First-principles data

C<sub>2</sub>ClCoNa<sub>3</sub>O<sub>6</sub> (space group Fd-3) | r2SCAN+U | average on-site harmonic force constant for sodium 51 N/m | average on-site harmonic force constant for cobalt 170 N/m | average on-site harmonic force constant for carbon 884 N/m | average on-site harmonic force constant for oxygen 390 N/m | average on-site harmonic force constant for chlorine 40 N/m